Calculated properties

Os$_{2}$AcSi$_{2}$ [#139] was studied in r2SCAN, where its actinium electric field gradient (V$_{zz}$) equals -46.4 ×10²¹ V/m², its η of the EFG at Ac equals 0.00, its silicon electric field gradient (V$_{zz}$) equals 3.26 ×10²¹ V/m² and its η of the EFG at Si equals 0.00.
Within r2SCAN+rVV10, C$_{5}$H$_{6}$ClNO$_{4}$S$_{2}$ [#14] is found to have a nitrogen electric field gradient (V$_{zz}$) of -7.12 ×10²¹ V/m², a η of the EFG at N of 0.41, a N NQCC (absolute value) of 3.52 MHz, a highest NQR transition frequency for N of 3.00 MHz, a chlorine electric field gradient (V$_{zz}$) of 31.8 ×10²¹ V/m² and a η of the EFG at Cl of 0.16.
Within r2SCAN+rVV10, PdFrTe [#12] is found to have a tellurium electric field gradient (V$_{zz}$) of -35.9 ×10²¹ V/m² and a η of the EFG at Te of 0.13.
Al$_{3}$AuTi$_{2}$ [#166] was studied in r2SCAN, where its titanium electric field gradient (V$_{zz}$) equals -1.46 ×10²¹ V/m², its η of the EFG at Ti equals 0.00, its Ti NQCC (absolute value) equals 8.72 MHz, its highest NQR transition frequency for Ti equals 1.87 MHz, its aluminum electric field gradient (V$_{zz}$) equals 0.35 ×10²¹ V/m² and its η of the EFG at Al equals 0.71.
Cu$_{3}$Ti$_{4}$Sc$_{2}$N$_{3}$ [#15] was studied in r2SCAN, where its scandium electric field gradient (V$_{zz}$) equals 1.53 ×10²¹ V/m², its η of the EFG at Sc equals 0.23, its Sc NQCC (absolute value) equals 8.12 MHz and its highest NQR transition frequency for Sc equals 1.73 MHz.
TlBr2 [I41/a] was studied in r2SCAN+rVV10, where its bromine electric field gradient (V$_{zz}$) equals 43.9 ×10²¹ V/m², its η of the EFG at Br equals 0.15, its Br NQCC (absolute value) equals 328 MHz and its highest NQR transition frequency for Br equals 164 MHz.
AgTiO$_{5}$As [#15] was studied in r2SCAN, where its arsenic electric field gradient (V$_{zz}$) equals -1.32 ×10²¹ V/m², its η of the EFG at As equals 0.74, its As NQCC (absolute value) equals 9.90 MHz and its highest NQR transition frequency for As equals 5.38 MHz.
Within r2SCAN, Zn$_{3}$CuLa [#63] is found to have a lanthanum electric field gradient (V$_{zz}$) of -6.29 ×10²¹ V/m², a η of the EFG at La of 0.66, a La NQCC (absolute value) of 31.3 MHz, a highest NQR transition frequency for La of 6.41 MHz, a copper electric field gradient (V$_{zz}$) of 4.30 ×10²¹ V/m² and a η of the EFG at Cu of 0.22.
Within r2SCAN, WFeLa$_{3}$O$_{6}$S$_{3}$ [#176] is found to have a tungsten electric field gradient (V$_{zz}$) of -48.3 ×10²¹ V/m², a η of the EFG at W of 0.00, an oxygen electric field gradient (V$_{zz}$) of 3.73 ×10²¹ V/m², a η of the EFG at O of 0.87, an O NQCC (absolute value) of 2.31 MHz and a highest NQR transition frequency for O of 0.624 MHz.
Sr2CuZrS5 [Cmc21] was studied in r2SCAN, where its copper electric field gradient (V$_{zz}$) equals -3.81 ×10²¹ V/m², its η of the EFG at Cu equals 0.56, its Cu NQCC (absolute value) equals 20.3 MHz, its highest NQR transition frequency for Cu equals 10.7 MHz, its zirconium electric field gradient (V$_{zz}$) equals -4.83 ×10²¹ V/m² and its η of the EFG at Zr equals 0.45.
Within r2SCAN, Ru$_{4}$Ta$_{3}$Ge [#47] is found to have a germanium electric field gradient (V$_{zz}$) of 2.42 ×10²¹ V/m², a η of the EFG at Ge of 0.56, a Ge NQCC (absolute value) of 11.5 MHz and a highest NQR transition frequency for Ge of 1.87 MHz.
Within r2SCAN, Sc6Ru7Ga16 [Fm-3m] is found to have a scandium electric field gradient (V$_{zz}$) of 4.25 ×10²¹ V/m², a η of the EFG at Sc of 0.00, a Sc NQCC (absolute value) of 22.6 MHz and a highest NQR transition frequency for Sc of 4.85 MHz.
GaSrBa$_{2}$O [#123] was studied in r2SCAN+rVV10, where its barium electric field gradient (V$_{zz}$) equals -11.0 ×10²¹ V/m², its η of the EFG at Ba equals 0.27, its Ba NQCC (absolute value) equals 62.6 MHz, its highest NQR transition frequency for Ba equals 31.7 MHz, its strontium electric field gradient (V$_{zz}$) equals -14.2 ×10²¹ V/m² and its η of the EFG at Sr equals 0.00.
Within r2SCAN, Al$_{6}$Zr$_{2}$Sc [#191] is found to have a scandium electric field gradient (V$_{zz}$) of -3.39 ×10²¹ V/m², a η of the EFG at Sc of 0.00, a Sc NQCC (absolute value) of 18.0 MHz, a highest NQR transition frequency for Sc of 3.87 MHz, a zirconium electric field gradient (V$_{zz}$) of -9.06 ×10²¹ V/m² and a η of the EFG at Zr of 0.00.
Fe2RhIr6 [P-1] was studied in r2SCAN, where its iron electric field gradient (V$_{zz}$) equals -0.59 ×10²¹ V/m², its η of the EFG at Fe equals 0.86, its rhodium electric field gradient (V$_{zz}$) equals -3.17 ×10²¹ V/m² and its η of the EFG at Rh equals 0.37.
Within r2SCAN, FeCu$_{3}$S$_{8}$ [#148] is found to have a copper electric field gradient (V$_{zz}$) of -1.11 ×10²¹ V/m², a η of the EFG at Cu of 0.87, a Cu NQCC (absolute value) of 5.88 MHz, a highest NQR transition frequency for Cu of 3.29 MHz, an iron electric field gradient (V$_{zz}$) of 0.82 ×10²¹ V/m² and a η of the EFG at Fe of 0.00.